At the LDA level, a sheet of CdMn2Br6 (space group C2/m, monoclinic) (number of layers: 1) shows a surface EA of 4.40 eV. At the HSE06 level, the N_i defect in Sm2O2(CN2) (space group P-3m1, trigonal) (remark: further charges may be stable; 4f levels left out) shows a (3+/2+) CTL above the VBM of 0.21 eV, a (3+/2+) CTL below the CBM of 4.84 eV, a (2+/+) CTL above the VBM of 1.05 eV, a (2+/+) CTL below the CBM of 4.00 eV, a (+/0) CTL above the VBM of 1.12 eV and a (+/0) CTL below the CBM of 3.93 eV. According to r2SCAN, MgZrN2 (space group I4_1/amd, tetragonal) has a mean atomic volume of 11.4 Å^3/atom. According to Boltzmann equation in r2SCAN, Mg3WN4 (space group Pmn2_1, orthorhombic) has a relative coherence contribution to the lattice thermal conductivity at 300 K (BTE, r2SCAN) of 0.63 %, a ratio of largest to smallest principal lattice thermal conductivity at 300 K from the phonon Boltzmann equation at the r²SCAN level of 1.32, a r2SCAN phonon thermal conductivity κph in the direction of poorest heat conduction at 300 K of 31.7 W/m·K, a mean relative phonon linewidth at 300 K (BTE, r2SCAN) of 0.66 % and a r2SCAN BTE lattice thermal conductivity at 300 K, averaged over x, y and z of 37.40 W/m·K.